Simulation summary

NaSe$_{3}$Sn$_{2}$ (Immm); r²SCAN+rVV10; conventional cell volume (Z = 2) 300.4 Å³; volume per atom 25.03 Å³
Ag$_{2}$AuBr$_{6}$ (P$\bar{1}$); r²SCAN+rVV10; volume of the conventional unit cell 528.8 Å³; number of atoms in the cell 18